{"formula": "α-Al (100) on top of PbFCl-type BaHCl (001)", "xc": "r2SCAN+rVV10", "remark": "this method failed a lab check: work of separation", "work of separation [J/m^2]": 0.288}
{"formula": "C-type Tm2O3 (110) on top of cubic InP (110)", "xc": "r2SCAN+rVV10", "work of separation [J/m^2]": 0.75, "minimum atom–atom distance between film and substrate [angstrom]": 2.18, "interface dipole potential step ΔV [eV]": -1.62}
{"formula": "interface between Hf (0001) and Hf-terminated SrHfO3 (010) (orthorhombic perovskite structure)", "xc": "r2SCAN+rVV10", "remark": "this method failed a lab check: a work of adhesion's change between two substrates", "work of separation [J/m^2]": 1.92, "Wad (capped at 2γ_metal) [J/m^2]": 1.92, "wetting angle θ [deg]": 96.5}
{"formula": "rhombohedral Bi2Se3 (0001) on top of orthorhombic MgB7 (001)", "xc": "r2SCAN+rVV10", "work of separation [J/m^2]": 1.54, "minimum atom–atom distance between film and substrate [angstrom]": 2.04, "interface dipole potential step ΔV [eV]": 0.487}